Simulation summary

* UFeSi (Pnma): DFT-r2SCAN Re(ε) at 633 nm 0.88, imaginary part of the dielectric function at 633 nm 24
* orthorhombic Y<sub>6</sub>Ru<sub>5</sub>Ag (Immm, No. 71): DFT-r2SCAN Re(ε) at 633 nm -4.0, imaginary part of the dielectric function at 633 nm 12
* rhombohedral LaMg<sub>2</sub>Ag<sub>2</sub>In<sub>2</sub> (R-3m, No. 166): DFT-r2SCAN Re(ε) at 633 nm 0.60, imaginary part of the dielectric function at 633 nm 17
* Ca2ScPd4Sn3 (P-4m2): DFT-r2SCAN Re(ε) at 633 nm -5.4, imaginary part of the dielectric function at 633 nm 11